Within r2SCAN+rVV10, Sr2BiAlS5 in Pnma is found to have a unit cell volume of 886.0 Å³ and a number of atoms in the cell of 36.
Ba2PCl in R-3m was studied in r2SCAN meta-GGA, where its unit cell volume (hexagonal axes, 12 atoms) equals 427.0 Å³.
1T-silicon ditelluride was studied in r2SCAN+rVV10, where its unit cell volume equals 83.83 Å³, its number of formula units Z equals 1 and its volume per atom equals 27.94 Å³.
Within r2SCAN meta-GGA, the hafnium iron carbide HfFeC in P6̄2m is found to have a unit cell volume (9 atoms) of 100.4 Å³ and a volume per atom of 11.16 Å³.
Within r2SCAN meta-GGA, the manganese zirconium sulfide MnZrS₂ in P6₃/mmc is found to have a unit cell volume (8 atoms) of 139.2 Å³.
Within r2SCAN+rVV10, the cesium copper indium sulfide CsCuIn₂S₄ in I4̄m2 is found to have a unit cell volume of 398.4 Å³ and a number of atoms in the cell of 16.
Within SevenNet-0+D3(BJ) (machine-learned potential), caesium auride oxide in P6₃/mmc is found to have a unit cell volume of 368.3 Å³, a number of atoms in the cell of 10 and a volume per atom of 36.83 Å³.
tetragonal WO3 in P4/ncc was studied in r2SCAN meta-GGA, where its unit cell volume (Z = 4) equals 216.6 Å³ and its volume per atom equals 13.54 Å³.
Within AM05, the Y-Pt-Pd-Zn compound Y₂Pt₃PdZn₂ in P3m1 is found to have a unit cell volume (8 atoms) of 144.7 Å³.
Within r2SCAN meta-GGA, the scandium aluminum nitride ScAl₅N₆ in P31m is found to have a unit cell volume (12 atoms) of 131.7 Å³ and a volume per atom of 10.98 Å³.
discandium carbide in Pnnm was studied in MACE-MPA-0 (machine-learned potential) (remark: doubtful), where its unit cell volume equals 100.8 Å³ and its number of formula units Z equals 2.
Within r2SCAN+U, Cs4NpBr7 in C2/m is found to have a unit cell volume (24 atoms) of 1098 Å³.
Within r2SCAN meta-GGA, the Co-Cu compound Co₇Cu in Fm3̄m is found to have a unit cell volume (32 atoms) of 348.4 Å³ and a volume per atom of 10.89 Å³.
Within r2SCAN meta-GGA, the platinum scandium oxide Pt₂ScO₆ in P3̄1m is found to have a unit cell volume (Z = 1) of 102.3 Å³.
Within SevenNet-0 (machine-learned potential), the potassium gold copper selenide K₂AuCuSe₂ in C2/m is found to have a unit cell volume of 392.4 Å³ and a number of atoms in the cell of 12.
Within DFT (PBEsol), the Au-In-Sn compound AuInSn in P4/nmm is found to have a unit cell volume (6 atoms) of 144.1 Å³ and a volume per atom of 24.02 Å³.
Within r2SCAN+SOC, the titanium tungsten carbide TiWC in I4₁md is found to have a unit cell volume of 299.6 Å³ and a number of formula units Z of 8.
V2BC in Cmcm was studied in r2SCAN meta-GGA, where its unit cell volume (16 atoms) equals 145.4 Å³.
Within r2SCAN meta-GGA, FrBiN2 in Fd-3m is found to have a unit cell volume of 874.9 Å³ and a number of formula units Z of 8.
Within HSE06 hybrid DFT, the cadmium gallium hafnium oxide CdGa₂HfO₆ in P3̄m1 is found to have a unit cell volume of 117.7 Å³, a number of atoms in the cell of 10 and a volume per atom of 11.77 Å³.
Within r2SCAN meta-GGA, Sr2Rh3IrSn4 in P-4m2 is found to have a unit cell volume of 221.6 Å³ and a number of formula units Z of 1.
Within r2SCAN meta-GGA, Ga6N3PAs2 in P31m is found to have a unit cell volume (Z = 1) of 196.3 Å³.
Within DFT (PBEsol), Y2Pt10AlGa3 in Amm2 is found to have a unit cell volume of 500.3 Å³ and a number of atoms in the cell of 32.
the indium gallium antimonide In₃GaSb₄ in R3m was studied in PET-MAD-S 1.6 (machine-learned potential), where its unit cell volume (hexagonal axes) equals 1608 Å³ and its number of formula units Z equals 6.